1. CuV6O15 in Cm: r²SCAN+U (remark: the magnetic order is undecided) total spin moment 1.00 μB/formula unit
2. triclinic SnSe7 in No. 1: r²SCAN+rVV10 net moment per formula unit 0.00 μB
3. monoclinic Cr2Cs4S5 in No. 8: r2SCAN (remark: another spin order may be lower) magnetic moment per formula unit 6.00 μB
4. tetragonal Sn2Pd2Ce in No. 129: r2SCAN total spin moment 0.00 μB per formula unit
5. monoclinic In15CrSb8P8 in No. 5: r²SCAN+rVV10 (remark: the magnetic order is undecided) magnetic moment 3.00 μB/formula unit
6. triclinic P2Br4 (diphosphorus tetrabromide) in No. 2: r²SCAN+D4 total magnetic moment per formula unit 0.00 μB
7. tetragonal IrRu2Sc2Dy in No. 123: r2SCAN (remark: 4f moments left out) magnetic moment per formula unit 0.00 μB
8. triclinic MoGdO4Br in No. 2: r2SCAN total magnetic moment 0.00 μB per formula unit
9. tetragonal MnBa2SbO6 in No. 139: r²SCAN+U+rVV10 magnetic moment 4.0 μB per formula unit
10. SnO2 in P42/mmc: r²SCAN+rVV10 magnetic moment 0.00 μB per formula unit
11. hexagonal Co5Fe in No. 189: LDA total magnetic moment 9.92 μB per formula unit
12. SbFeNi2O6 in R3: WC (remark: other calculations of this phase find no net moment) net magnetic moment 5.0 μB per formula unit
13. cubic Co2Mo in No. 227: PBE (remark: another spin order may be lower) magnetic moment 1.82 μB per formula unit
14. Zn2Si2As3P in C2: r2SCAN total spin moment 0.00 μB/formula unit
15. hexagonal Fe6TiGe4Si2 in No. 191: r2SCAN total magnetic moment 0.00 μB per formula unit
16. hexagonal VMoS4 in No. 187: PBEsol total magnetic moment 0.72 μB per formula unit
17. Ra2Ru7O18 in P-1: r2SCAN total magnetic moment 0.00 μB per formula unit
18. orthorhombic NbTa2C3 in No. 71: r2SCAN magnetic moment 0.00 μB per formula unit
19. Pb15CdTe16 in Im-3m: HSEsol magnetic moment per formula unit 0.00 μB
20. monoclinic Al6Ba3Si2O16 in No. 5: r2SCAN total magnetic moment 0.00 μB/formula unit
21. Fe4CoAl in P4/mmm: r²SCAN+rVV10 total magnetic moment 12.12 μB per formula unit
22. MnCoCuNi in Pmmm: PBEsol (remark: another spin order may be lower) magnetic moment per formula unit 4.44 μB
23. MnRuPtAl in F-43m: WC (remark: other calculations of this phase find no net moment) magnetic moment 4.01 μB/formula unit
24. tetragonal Al2Ga2Ce in No. 139: r2SCAN total magnetic moment per formula unit 1.19 μB
25. CaFeF5 in C2/c: r2SCAN total magnetic moment per formula unit 0.00 μB
26. orthorhombic Hg4Se3S in No. 31: r2SCAN magnetic moment 0.00 μB per formula unit
27. monoclinic MoBr6Cl2 in No. 11: r2SCAN total magnetic moment per formula unit 2.00 μB
28. rhombohedral ScYS2 in No. 166: r²SCAN+rVV10 total magnetic moment per formula unit 0.00 μB
29. rhombohedral Fe3ZnY2 in No. 166: HSE06 (remark: another spin order may be lower) net magnetic moment 7.52 μB per formula unit
30. tetragonal Au2NdGe2 in No. 139: PBEsol (remark: other calculations of this phase find no net moment) total magnetic moment 3.46 μB/formula unit
31. cubic Ga3Y in No. 221: r2SCAN magnetic moment 0.00 μB/formula unit
32. CoZnAl2 in Cmcm: LDA magnetic moment 0.13 μB/formula unit